LaIrZn3 (space group Cmcm); r2SCAN; ΔE_hull 52 meV per atom; cohesion energy 3.55 eV/atom; DOS(EF) 0.47 per eV per atom; unenhanced Sommerfeld coefficient γ 5.50 mJ/(mol K²); ρ 9.21 g/cc; E_form (SOC) -0.446 eV/atom
VNi2Pd (space group I4/mmm); r2SCAN; ΔE_hull 69 meV per atom; cohesion energy 4.69 eV/atom; DOS(EF) 0.68 per eV per atom; unenhanced Sommerfeld coefficient γ 6.40 mJ/(mol K²); ρ 9.43 g/cc
GeMg2SiSr (space group I4mm); r2SCAN; ΔE_hull 10 meV per atom; cohesion energy 3.20 eV/atom; DOS(EF) 0.22 per eV per atom; unenhanced Sommerfeld coefficient γ 2.60 mJ/(mol K²); ρ 3.43 g/cc
Ba2Pt4SnGe3 (space group P-4m2); r2SCAN; ΔE_hull 56 meV per atom; cohesion energy 4.97 eV/atom; DOS(EF) 0.47 per eV per atom; unenhanced Sommerfeld coefficient γ 11.1 mJ/(mol K²); ρ 10.66 g/cc; E_form (SOC) -0.774 eV/atom
Fe3Ir6Rh (space group P2_1/m); r2SCAN; ΔE_hull 42 meV per atom; cohesion energy 6.31 eV/atom; DOS(EF) 0.73 per eV per atom; unenhanced Sommerfeld coefficient γ 17.2 mJ/(mol K²); ρ 17.39 g/cc; E_form (SOC) -0.101 eV/atom
Ba6BiSi2 (space group Immm); r2SCAN; ΔE_hull 54 meV per atom; cohesion energy 3.24 eV/atom; DOS(EF) 0.27 per eV per atom; unenhanced Sommerfeld coefficient γ 5.76 mJ/(mol K²); ρ 4.80 g/cc; E_form (SOC) -0.583 eV/atom
B2PdPt6Sr3 (space group R-3m); r2SCAN; ΔE_hull 0.0 meV per atom; cohesion energy 5.49 eV/atom; DOS(EF) 0.17 per eV per atom; unenhanced Sommerfeld coefficient γ 4.8 mJ/(mol K²); ρ 12.37 g/cc; E_form (SOC) -0.802 eV/atom
Ni3Sc2Si (space group R-3m); r2SCAN; ΔE_hull 23 meV per atom; cohesion energy 5.16 eV/atom; DOS(EF) 0.48 per eV per atom; unenhanced Sommerfeld coefficient γ 6.78 mJ/(mol K²); ρ 5.97 g/cc
Br8KRuTl2 (space group P2/m); r2SCAN+rVV10; ΔE_hull 70 meV per atom; cohesion energy 2.80 eV/atom; DOS(EF) 0.58 per eV per atom; unenhanced Sommerfeld coefficient γ 16.4 mJ/(mol K²); ρ 5.37 g/cc; E_form (SOC) -0.770 eV/atom
Ir2NiY2 (space group C2/c); r2SCAN; ΔE_hull 86 meV per atom; cohesion energy 6.09 eV/atom; DOS(EF) 0.68 per eV per atom; unenhanced Sommerfeld coefficient γ 8.05 mJ/(mol K²); ρ 10.76 g/cc; E_form (SOC) -0.665 eV/atom
In3Ni2Y (space group Cmcm); r2SCAN; ΔE_hull 92 meV per atom; cohesion energy 3.78 eV/atom; DOS(EF) 0.52 per eV per atom; unenhanced Sommerfeld coefficient γ 7.32 mJ/(mol K²); ρ 7.97 g/cc
AuPd2Sc4Zn (space group R-3m); r2SCAN; ΔE_hull 16 meV per atom; cohesion energy 4.41 eV/atom; DOS(EF) 0.63 per eV per atom; unenhanced Sommerfeld coefficient γ 12.00 mJ/(mol K²); ρ 7.38 g/cc; E_form (SOC) -0.773 eV/atom
Fe4NiTi5 (space group P4/mmm); r2SCAN; ΔE_hull 16 meV per atom; cohesion energy 4.92 eV/atom; DOS(EF) 0.49 per eV per atom; unenhanced Sommerfeld coefficient γ 11.5 mJ/(mol K²); ρ 6.60 g/cc
AlPd4Zn (space group Pnma); r2SCAN; ΔE_hull 37 meV per atom; cohesion energy 4.19 eV/atom; DOS(EF) 0.35 per eV per atom; unenhanced Sommerfeld coefficient γ 4.98 mJ/(mol K²); ρ 9.95 g/cc
Cl12Cs7Np3O6 (space group I-43d); r2SCAN+U; ΔE_hull 0.0 meV per atom; DOS(EF) 0.54 per eV per atom; unenhanced Sommerfeld coefficient γ 35.6 mJ/(mol K²); ρ 4.15 g/cc
CaCu4Ga8 (space group I4/mmm); r2SCAN; ΔE_hull 51 meV per atom; cohesion energy 3.29 eV/atom; DOS(EF) 0.25 per eV per atom; unenhanced Sommerfeld coefficient γ 7.8 mJ/(mol K²); ρ 7.09 g/cc
Mg3Pd12Ti (space group P4/mmm); r2SCAN; ΔE_hull 10 meV per atom; cohesion energy 4.21 eV/atom; DOS(EF) 0.91 per eV per atom; unenhanced Sommerfeld coefficient γ 34.4 mJ/(mol K²); ρ 9.61 g/cc
Mg3Ni2Y2 (space group Cmmm); r2SCAN; ΔE_hull 0.0 meV per atom; cohesion energy 3.49 eV/atom; DOS(EF) 0.63 per eV per atom; unenhanced Sommerfeld coefficient γ 10.43 mJ/(mol K²); ρ 4.06 g/cc
Am2Mn2O7Ra (space group I4/mmm); r2SCAN+U; ΔE_hull 77 meV per atom; DOS(EF) 0.20 per eV per atom; unenhanced Sommerfeld coefficient γ 5.8 mJ/(mol K²); ρ 9.78 g/cc; E_form (SOC) -2.728 eV/atom
KLi6O6Pt (space group R-3m); r2SCAN; ΔE_hull 0.0 meV per atom; cohesion energy 4.04 eV/atom; DOS(EF) 0.36 per eV per atom; unenhanced Sommerfeld coefficient γ 12.0 mJ/(mol K²); ρ 4.51 g/cc; E_form (SOC) -1.695 eV/atom
PdV5 (space group Cmmm); r2SCAN; ΔE_hull 23 meV per atom; cohesion energy 4.68 eV/atom; DOS(EF) 0.82 per eV per atom; unenhanced Sommerfeld coefficient γ 11.64 mJ/(mol K²); ρ 7.37 g/cc
ZrTiMnIr (space group F-43m); r2SCAN; ΔE_hull 131 meV per atom; cohesion energy 5.71 eV/atom; DOS(EF) 0.22 per eV per atom; unenhanced Sommerfeld coefficient γ 2.08 mJ/(mol K²); ρ 10.36 g/cc; E_form (SOC) -0.531 eV/atom
Co2FeRhSe6 (space group R3); r2SCAN; ΔE_hull 105 meV per atom; cohesion energy 3.78 eV/atom; DOS(EF) 0.25 per eV per atom; unenhanced Sommerfeld coefficient γ 5.9 mJ/(mol K²); ρ 7.17 g/cc
Ir12P7Sc2 (space group P-6); r2SCAN; ΔE_hull 60 meV per atom; cohesion energy 6.26 eV/atom; DOS(EF) 0.46 per eV per atom; unenhanced Sommerfeld coefficient γ 22.9 mJ/(mol K²); ρ 14.2 g/cc; E_form (SOC) -0.646 eV/atom
Ru3Y4Zn (space group P4/mmm); r2SCAN; ΔE_hull 0.0 meV per atom; cohesion energy 4.97 eV/atom; DOS(EF) 0.51 per eV per atom; unenhanced Sommerfeld coefficient γ 9.52 mJ/(mol K²); ρ 7.45 g/cc
Cu2GaSr (space group P6_3/mmc); r2SCAN; ΔE_hull 0.0 meV per atom; cohesion energy 3.39 eV/atom; DOS(EF) 0.39 per eV per atom; unenhanced Sommerfeld coefficient γ 3.68 mJ/(mol K²); ρ 5.70 g/cc
Cu2PdSr (space group Pmmn); r2SCAN; ΔE_hull 52 meV per atom; cohesion energy 3.67 eV/atom; DOS(EF) 0.33 per eV per atom; unenhanced Sommerfeld coefficient γ 3.12 mJ/(mol K²); ρ 6.62 g/cc
Ag3Zn (space group P4/mmm); r2SCAN; ΔE_hull 11 meV per atom; cohesion energy 2.54 eV/atom; DOS(EF) 0.27 per eV per atom; unenhanced Sommerfeld coefficient γ 2.52 mJ/(mol K²); ρ 9.84 g/cc
AgAlMgY (space group F-43m); r2SCAN; ΔE_hull 65 meV per atom; cohesion energy 3.38 eV/atom; DOS(EF) 0.33 per eV per atom; unenhanced Sommerfeld coefficient γ 3.08 mJ/(mol K²); ρ 4.90 g/cc
SrAg5Sn7 (space group Imm2); r2SCAN; ΔE_hull 128 meV per atom; cohesion energy 3.02 eV/atom; DOS(EF) 0.36 per eV per atom; unenhanced Sommerfeld coefficient γ 10.9 mJ/(mol K²); ρ 7.77 g/cc; E_form (SOC) -0.016 eV/atom
CuGaZn6 (space group P4/mmm); r2SCAN; ΔE_hull 74 meV per atom; cohesion energy 1.92 eV/atom; DOS(EF) 0.28 per eV per atom; unenhanced Sommerfeld coefficient γ 5.36 mJ/(mol K²); ρ 7.71 g/cc
Ag2GaGeSr (space group Imm2); r2SCAN; ΔE_hull 49 meV per atom; cohesion energy 3.19 eV/atom; DOS(EF) 0.37 per eV per atom; unenhanced Sommerfeld coefficient γ 4.40 mJ/(mol K²); ρ 6.79 g/cc